Simulation summary

GFN1-xTB (tight binding) run on Al4P3Bi (space group I-42m) finished: C44 = 34.03 GPa, Poisson's ratio from the Hill-averaged bulk and shear moduli = 0.300, polycrystalline P-wave velocity = 5.155 km s⁻¹, transverse wave speed c_T in a polycrystalline solid = 2.753 km s⁻¹, θ_D from the mean sound velocity = 314.6 K
SevenNet-0 (machine-learned potential) run on Y4La4Ba (space group #139), in the unit cell of BaEu4Y4 finished: C44 = 5.30 GPa, Poisson's ratio from the Hill-averaged bulk and shear moduli = 0.397, polycrystalline P-wave velocity = 2.529 km s⁻¹, transverse wave speed c_T in a polycrystalline solid = 1.047 km s⁻¹, θ_D from the mean sound velocity = 104.2 K
PET-OMat-S (machine-learned potential) run on WTiCAs (space group #187) finished: C44 = 140.4 GPa, Poisson's ratio from the Hill-averaged bulk and shear moduli = 0.271, polycrystalline P-wave velocity = 5.917 km s⁻¹, transverse wave speed c_T in a polycrystalline solid = 3.318 km s⁻¹, θ_D from the mean sound velocity = 463.6 K
MEAM (force field) run on Ni5Mn4 (space group #139) (remark: not the ground state) finished: C44 = 78.32 GPa, Poisson's ratio from the Hill-averaged bulk and shear moduli = 0.336, polycrystalline P-wave velocity = 5.460 km s⁻¹, transverse wave speed c_T in a polycrystalline solid = 2.716 km s⁻¹, θ_D from the mean sound velocity = 400.8 K
PET-OMat-S (machine-learned potential) run on Pt4Nb (space group #87) finished: C44 = 117.7 GPa, Poisson's ratio from the Hill-averaged bulk and shear moduli = 0.346, polycrystalline P-wave velocity = 4.429 km s⁻¹, transverse wave speed c_T in a polycrystalline solid = 2.147 km s⁻¹, θ_D from the mean sound velocity = 285.5 K
PET-OMat-S (machine-learned potential) run on Cu6MnTiSc4 (space group #164) finished: C44 = 30.80 GPa, Poisson's ratio from the Hill-averaged bulk and shear moduli = 0.316, polycrystalline P-wave velocity = 4.984 km s⁻¹, transverse wave speed c_T in a polycrystalline solid = 2.584 km s⁻¹, θ_D from the mean sound velocity = 343.4 K
SevenNet-l3i5 (machine-learned potential) run on Ni8Ge (space group #139) finished: C44 = 101.5 GPa, Poisson's ratio from the Hill-averaged bulk and shear moduli = 0.346, polycrystalline P-wave velocity = 5.638 km s⁻¹, transverse wave speed c_T in a polycrystalline solid = 2.734 km s⁻¹, θ_D from the mean sound velocity = 410.5 K
PET-MAD-S 1.6 (machine-learned potential) run on TaYN2 (space group #194) finished: C44 = 157.9 GPa, Poisson's ratio from the Hill-averaged bulk and shear moduli = 0.225, polycrystalline P-wave velocity = 6.574 km s⁻¹, transverse wave speed c_T in a polycrystalline solid = 3.915 km s⁻¹, θ_D from the mean sound velocity = 561.3 K
PET-OMat-S (machine-learned potential) run on Pd2Ir (space group #139), in the unit cell of CoPd2 finished: C44 = 157.4 GPa, Poisson's ratio from the Hill-averaged bulk and shear moduli = 0.342, polycrystalline P-wave velocity = 5.250 km s⁻¹, transverse wave speed c_T in a polycrystalline solid = 2.571 km s⁻¹, θ_D from the mean sound velocity = 356.9 K
PET-OMAD-S (machine-learned potential) run on AlInSc2N4 (space group #166) finished: C44 = 96.58 GPa, Poisson's ratio from the Hill-averaged bulk and shear moduli = 0.261, polycrystalline P-wave velocity = 8.056 km s⁻¹, transverse wave speed c_T in a polycrystalline solid = 4.578 km s⁻¹, θ_D from the mean sound velocity = 685.7 K